Task: estimate the r2SCAN meta-GGA result for Sr2RuNbO6 (#87) (at 300 K).
Answer: median heat-carrier MFP 4.8 nm, median velocity of the phonons responsible for heat conduction 3.1 km s⁻¹ and median heat-carrier lifetime 1.9 ps

Q: What does HSE06 hybrid DFT give for C8H8BiCl3N4 (#2)?
A: The computed E_g (monolayer) is 3.57 eV.

Task: estimate the r2SCAN+U and PBEsol+U result for Ba5Mo2O10 (#9).
Answer: electronic dielectric constant 4.83, ionic dielectric constant 19.8, RI 2.20, optical birefringence 0.083, sub-gap reflectivity R 0.140 and clamped-ion polarisability 38.2 Å³ per formula unit

Q: What does PET-MAD-S 1.6+D3(BJ) (machine-learned potential) give for Cs2Rb2AuIBr2 (#65)?
A: The polycrystalline transverse sound velocity is 1.214 km s⁻¹ and the Debye characteristic temperature from elastic data is 112.2 K.

Task: estimate the MS0 result for a neutral missing vanadium atom in V2Ru3 (#139) (25-atom cell).
Answer: DOS near E_F (about ±0.4 eV) 0.648 states/eV per atom

Task: estimate the r2SCAN meta-GGA result for SrPd4Sn12 (#204).
Answer: palladium 4d occupation number per atom 9.3, centre of gravity of the occupied Pd 4d states with respect to the Fermi energy -3.60 eV, tin 5s occupation number per atom 1.5, centre of gravity of the occupied Sn 5s states with respect to the Fermi energy -6.98 eV, tin 5p occupation number per atom 2.5 and centre of gravity of the occupied Sn 5p states with respect to the Fermi energy -2.70 eV

Task: estimate the r2SCAN meta-GGA result for Nb14VMo (#123).
Answer: stiffness coefficient c11 262 GPa, stiffness coefficient c12 132 GPa, stiffness coefficient c13 131 GPa, stiffness coefficient c33 258 GPa, stiffness coefficient c44 20.7 GPa and stiffness coefficient c66 13.0 GPa

Q: What does r2SCAN+rVV10 give for a film of P21/c Sr2B2O5(101) on Cmcm Ta3N5(001)?
A: The ideal work of separation is 1.76 J m⁻², the closest atomic contact across the interface is 2.11 Å and the interfacial dipole shift is -3.22 eV.

Task: estimate the r2SCAN+rVV10 with HSE06 band edges result for P63/mmc AuSn(0001) on F-43m GaP(110) (remark: this method failed a lab check: a barrier's change between two metals on one substrate).
Answer: barrier height Φ_Bn 1.59 eV and barrier height Φ_Bp 0.62 eV

Task: estimate the r2SCAN with HSE06 band edges result for hydrogen at an interstitial site in half-Heusler YNiSb (in the growth that favours it most) (remark: further charges may be stable).
Answer: ΔH_f (E_F = E_VBM + E_g/2) 1.45 eV

Task: estimate the r2SCAN meta-GGA result for LiScGeO4 (Pnma).
Answer: oxygen 2p occupation number per atom 5.1 and occupied O 2p band centre relative to the VBM -1.91 eV

Task: estimate the r2SCAN+U result for MnInO3 (P63cm).
Answer: shear modulus μ 69 GPa and Young's modulus (Y) 184 GPa